Computed values

* Ca2BiAs (P4/mmm): r²SCAN+rVV10 ε″ (interband, 3 eV) 7.3, ε″ (interband, 5 eV) 8.3